Simulation summary

| Crystal | Space group | Method | Net magnetic moment [μB per formula unit] |
|---|---|---|---|
| MgPdSn | F-43m | DFT-LDA | 0.00 |